First-principles data

| Crystal | Symmetry | Functional | Electronic density of states at the Fermi level N(EF) [per eV per atom] |
|---|---|---|---|
| Au3MgSb4Sr2 | P-4m2, #115 | r2SCAN+rVV10 | 0.14 |
| Ge2Ho2Os | C2/m, #12 | DFT-r2SCAN | 0.44 |
| As4Co2Hf3Pd2 | Pm, #6 | DFT-r2SCAN | 0.43 |
| GaIrLa2Rh | P4/nmm, #129 | DFT-r2SCAN | 0.42 |
| ScHf2Rh4Zn | R-3m | DFT-r2SCAN | 0.59 |
| Y6CoRh | Pmn21 | DFT-r2SCAN | 1.00 |
| AgLa2Si | Amm2, #38 | DFT-r2SCAN | 0.64 |
| CHfSSc | P-3m1, #164 | DFT-r2SCAN | 0.22 |